Computed values

compound & symmetry & functional & remark & result \\
\hline
cubic Co$_2$Si (dicobalt silicide) & Fm$\bar{3}$m, no. 225 & AM05 & other calculations of this phase find no net moment & total magnetic moment 0.59 μB/formula unit \\
L12 Ni$_3$In & - & r2SCAN meta-GGA & - & total magnetic moment 0.94 μB per formula unit \\
tetragonal Co$_3$Ni & P4/mmm, no. 123 & GGA-PBEsol & - & magnetic moment 5.45 μB/formula unit \\
Ba2PuPoO6 & C2/m & r2SCAN meta-GGA & - & magnetic moment 4.0 μB/formula unit \\
rhombohedral Hf$_2$MnOs$_3$ & R$\bar{3}$m, no. 166 & r2SCAN meta-GGA & another spin order may be lower & magnetic moment 2.31 μB/formula unit \\
AgAuS2 & P42/mmc & HSE06 hybrid DFT & - & net magnetic moment 0.00 μB per formula unit \\
orthorhombic Cd$_3$Ti$_2$O$_7$ & Cmc2$_1$, no. 36 & HSE06 hybrid DFT & - & magnetic moment 0.00 μB per formula unit \\
PHS2 & Pna21 & r2SCAN meta-GGA & - & magnetic moment 0.00 μB/formula unit \\